r2SCAN predicts that Ba3 Ga5 [P6_3/mmc] has a magnetic moment of 0.00 μB per formula unit.